First-principles data

N incorporated on the O sublattice (NO) in hafnium zirconium tin oxide HfZr$_{3}$Sn$_{4}$O$_{12}$ in No. 1 was studied in the study of a defect in HSE06 (in r2SCAN+rVV10's lattice), where its defect acceptor charge transition level (CTL) relative to E$_{V}$ from the HSE06 hybrid functional equals 0.21 eV and its distance of the deepest charge transition level from the closer band edge, calculated with HSE06 equals 0.21 eV.